r²SCAN run on AgNiSe₄ (P2/c) finished: E_form = -0.12 eV/atom
r²SCAN run on Pt4NbV3 (I4/mmm) finished: E_form = -0.62 eV/atom
PBEsol run on V₆NiP (P3̄) finished: E_form = -0.43 eV/atom
r2SCAN+SOC run on CaLaIrZn (Amm2) (remark: doubtful: it includes the strain energy of another functional's geometry) finished: E_form = -0.52 eV/atom
r²SCAN run on Y₄Ga₂N (I4/mmm) finished: E_form = -0.94 eV/atom
WC run on ordered In₀.₆Al₀.₄As₀.₄P₀.₆ (Imm2) (remark: doubtful: it includes the strain energy of another functional's geometry) finished: E_form = -0.32 eV/atom
r²SCAN run on Cs₂NaInH₆ (Fm3̄m) finished: E_form = -0.21 eV/atom
r²SCAN run on Pd₃ZnB (Cc) finished: E_form = -0.35 eV/atom
LDA run on HgMgZnS₃ (Cm) (remark: doubtful: it includes the strain energy of another functional's geometry) finished: E_form = -0.85 eV/atom
r2SCAN+rVV10 run on USe₂Br₂ (P1̄) finished: E_form = -1.31 eV/atom
r²SCAN run on eta-Ti₃N₂ finished: E_form = -1.67 eV/atom
r²SCAN run on Sr0.969Ru0.031O (Fm-3m), random alloy finished: E_form = -2.87 eV/atom
r²SCAN run on LaZn₂GaAl (Imm2) finished: E_form = -0.54 eV/atom
PBEsol run on FeRuCo4Ga8 (P4/mmm) finished: E_form = -0.28 eV/atom
r²SCAN run on Ni₇AlAs₂Te₂ (I4/mmm) finished: E_form = -0.29 eV/atom
PBEsol run on ordered In₀.₆Al₀.₄N (I4̄m2) finished: E_form = -0.55 eV/atom